Calculated properties

- (100) zinc telluride surface (P4$_{2}$/mnm, no. 136), slab: large: the study of adsorption in HSE06+D4 (starting from r2SCAN+rVV10's structures) adsorption energy of CO by HSE06+D4 -0.22 eV
- (110) RuTaSb surface (F-43m, no. 216): the study of adsorption in HSE06+D4 (starting from r2SCAN+rVV10's structures) adsorption energy of CO by HSE06+D4 -2.42 eV